Computed values

We ran HSE06 on an O vacancy in monoclinic NbDySr2O6 (P21/c, monoclinic) (site multiplicity 4, Wyckoff letter e, coordinates 0.18 0.02 0.27) (remark: further charges may be stable; 4f levels left out) and found that its double donor level (2+/+) above Ev is 3.62 eV, its double donor level (2+/+) below Ec is 1.25 eV, its donor level (+/0) above Ev is 4.37 eV and its donor level (+/0) below Ec is 0.50 eV.
We ran r²SCAN with HSE06 band edges on a F-for-O substitution in orthorhombic SnGe3O8 (Immm, orthorhombic) (4j site at (0.5, 0, 0.31)) (remark: further charges may be stable) and found that its donor level (+/0) above Ev is 3.26 eV and its donor level (+/0) below Ec is 0.02 eV.
When Cl on O's site in CH10AlFN2O6P2 (Cmcm) (site 8g at 0.17 0.61 0.25) is calculated with r²SCAN+rVV10 with HSE06 band edges, the transition level (+/−) above Ev is 4.39 eV and the transition level (+/−) below Ec is 2.95 eV.
We ran HSE06 on Re on Hf's site in amorphous HfO2 (mean over sites) (remark: this method failed its lab check; a learned potential made the glass) and found that its triple donor level (3+/2+) above Ev is 1.33 eV, its triple donor level (3+/2+) below Ec is 4.29 eV, its double donor level (2+/+) above Ev is 1.87 eV, its double donor level (2+/+) below Ec is 3.75 eV, its donor level (+/0) above Ev is 2.83 eV and its donor level (+/0) below Ec is 2.79 eV.
When S vacancy in NbS3-I (P-1) (site 2i at 0.38 0.38 0.19) is calculated with HSE06, the double donor level (2+/+) above Ev is 0.21 eV, the double donor level (2+/+) below Ec is 0.88 eV, the donor level (+/0) above Ev is 0.22 eV and the donor level (+/0) below Ec is 0.88 eV.
We ran PBE0 on the complex formed by a C-for-Al substitution and a Ti-for-Al substitution in corundum (Al2O3) (remark: C_Al–Ti_Al(0) has rearranged away from the named sites) and found that its transition level (2+/0) above Ev is 4.42 eV.
We ran HSE06 on a Na vacancy in triclinic Mo4Na3K5O16 (P1, triclinic) (1a (0.34, 0.67, 0.68)) and found that its transition level (+/−) above Ev is 1.53 eV and its transition level (+/−) below Ec is 4.35 eV.
When a Ge-for-Sn substitution in melt-quenched amorphous SnO (atomic ratio Sn:O = 33.3:66.7) (site-averaged) is calculated with r2SCAN (remark: the same calculation in HSE06 failed its lab check; a learned potential made the glass), the donor level (+/0) above Ev is 0.16 eV.